First-principles data

Q: What does r2SCAN+U give for monoclinic Na3Fe2SbO6 [C2/m]?
A: The E_f is -1.8 eV atom⁻¹.

Task: estimate the r2SCAN result for orthorhombic ZrTaC [Pnma].
Answer: E_f -0.7 eV atom⁻¹

Task: estimate the r2SCAN result for hexagonal Cu6AlSn [P-6m2].
Answer: E_f -0.1 eV atom⁻¹

Task: estimate the PET-OMAD-S (machine-learned potential) result for cubic BeTiIrGa [F-43m].
Answer: E_f -0.5 eV atom⁻¹

Q: What does r2SCAN+rVV10 give for orthorhombic CdInSbTe [Pmn21]?
A: The E_f is -0.3 eV atom⁻¹.

Task: estimate the r2SCAN+D3(BJ)-ATM result for Y3Sc3Al2N8 [R3m].
Answer: E_f -1.8 eV atom⁻¹

Task: estimate the r2SCAN result for a chemically disordered alloy of Co2Fe0.75Mn0.25Al [Fm-3m].
Answer: E_f -0.4 eV atom⁻¹

Task: estimate the r2SCAN result for triclinic SrTi2H6 [P-1].
Answer: E_f -0.5 eV atom⁻¹